Crystal & Symmetry & Theory & Vibrationally corrected equilibrium volume at 300 K (machine learning interatomic potential) [A^3/atom] \\
\hline
CsAgSe & #63 & a learned potential, at 300 K with vibrations, on a structure that the potential relaxed and DFT didn't & 35.46 \\